r²SCAN predicts that KCu4Sb2 (space group R-3m) has a ⟨V_Bader⟩(K) of 22.9 Å3, a ⟨V_Bader⟩(Cu) of 13.7 Å3 and a ⟨V_Bader⟩(Sb) of 33.3 Å3.